DFT results

Crystal, Space group, Functional, Result
In3Se2S, No. 8, rev-vdW-DF2, unit cell volume 690.0 Å³; number of formula units Z 4; volume per atom 28.75 Å³
RbCsAg2Te2, No. 164, r²SCAN, cell volume 217.0 Å³; number of formula units Z 1
2H-SnS2, P-3m1, r²SCAN+D3(BJ), cell volume V (3 atoms) 68.85 Å³
In2NSb, No. 160, GGA-PBEsol, unit cell volume (hexagonal axes) 280.6 Å³; number of atoms in the cell 12; volume per atom 23.39 Å³
LiBaSb, P4/nmm, HSEsol, cell volume V (6 atoms) 180.4 Å³; volume per atom 30.07 Å³
La2NiIn5Ga5, I-4m2, GGA-PBE, unit-cell volume (Z = 2) 619.6 Å³
Fe2In2Cr7S16, Pm, r²SCAN, unit cell volume 518.7 Å³; number of formula units Z 1
Y2CoOs3, R-3m, r²SCAN, unit-cell volume (hexagonal axes) 311.9 Å³; number of atoms in the cell 18